Simulation summary

crystal; space group; system; method; result
cerium hafnium oxide Ce2HfO6; P-3m1, no. 164; -1% uniaxial strain along [0001]; r²SCAN; "cell length a 3.780 angstrom; lattice parameter c 9.024 angstrom; crystallographic density D_x 8.248 g cm⁻³; mean NN distance 2.234 angstrom; minimum distance from O to its nearest neighbors 2.102 angstrom; maximum distance from O to its first-shell neighbors 2.714 angstrom"
Pm-3m TbMg(100) on Pm-3m KZnF3(100); -; -; r²SCAN+rVV10; "shortest interatomic distance across the interface 2.17 angstrom; interface dipole -0.271 eV"
Pd6In5Ga; Cmmm; -; r²SCAN; "unscreened free-electron (Drude) plasma energy 6.49 eV; smallest principal value of unscreened ħω_p 5.87 eV; lowest plasmon energy 11.92 eV; plasmonic FOM (−Re ε/Im ε) at 633 nm 0.56; solar absorptivity of the opaque material 31 %; daylight transmittance of a 10 nm film 42 %"
CNaO3Tl; C2/m, no. 12; -; r²SCAN; "hole effective mass along the b axis 0.44 m₀; hole effective mass along the c axis 3.6 m₀"
vanadium oxide V5O12; C2, no. 5; -; r²SCAN+U shifted to the HSE06 gap; "long-wavelength index of refraction 2.14; ε_inf 4.56; refractive index n (λ = 589 nm) 2.23; long-wavelength birefringence 0.120; birefringence at 589 nm 0.141; ν_d 16"
ZrCuSiAs-type AsLaOZn; P4/nmm, no. 129; -; strained cells' stresses (r²SCAN); P-wave modulus (AMSET input) 132 GPa
BLi2O4Sc; I-4, no. 82; -; optPBE-vdW; volume per atom 9.9 A^3/atom
Sr3Au2Ga4; C2/m; -; r²SCAN; "cell length a 11.64 angstrom; lattice parameter b 4.475 angstrom; lattice parameter c 8.974 angstrom; crystallographic density D_x 6.889 g cm⁻³; mean NN distance 2.839 angstrom; angle β between the conventional lattice vectors a and c 105.2 deg"